Simulation summary

Formula  Symmetry  Theory  Electronic heat capacity coefficient γ [mJ/(mol K²)]
ordered Hf0.5Zr1.5MoSi2  Amm2  PBEsol+DMFT  3.790
Ni2CoCr  P4/mmm  PBEsol+DMFT  64.84